Calculated properties

Calculations on α-HgI2 (space group P42/nmc) with r2SCAN+rVV10 yield a me* of 0.22 m₀. In the lab, HgI2 (phase not stated) shows an electron mass of 0.37 m_e (single crystal, in the basal plane, 1.2 K, cyclotron resonance).
With r²SCAN, we obtain for Np(SeO₃)₂ (space group P2₁/c) a me* of 14.00 m₀.
With HSE, we obtain for chalcopyrite ZnSiP2 (space group I-42d) (-0.8% biaxial strain in the (001) plane) (remark: doubtful) a me* of 0.33 m₀. In the lab, unstrained ZnSiP2 (I-42d) shows an electron mass of 0.11 m_e.
Calculations on K₃Li₂PtF₉ (potassium lithium platinum fluoride) (space group P-3m1) with r²SCAN yield a me* of 4.00 m₀.
With r2SCAN+U, we obtain for Fe₃Cr₂V(PO₄)₆ (space group P1) a me* of 7.20 m₀.
Calculations on Rb₄Ag₂SbAs (space group Amm2) with r2SCAN+rVV10 yield a me* of 0.43 m₀.
Calculations on CN₆O (space group Pnma) with r2SCAN+D3(BJ) (remark: doubtful) yield a me* of 3.07 m₀.
With HSE, we obtain for zircon-type LuVO₄ (space group I4₁/amd) (biaxial ε∥ = -1.5%, (001) plane) a me* of 1.08 m₀.